Computed values

formula; case; functional; remark; result
alpha-quartz silica; K_i–C_O pair; hybrid DFT (HSE06); -; "net spin moment (charge +1) 2 μB; net spin moment (charge 0) 1 μB; net spin moment (charge -1) 0 μB"
hexagonal lanthanum oxide; H_i–Hf_La pair; hybrid DFT (HSE06); a level of Hf_La–H_i(-2) may be missing; net spin moment (charge -2) 0 μB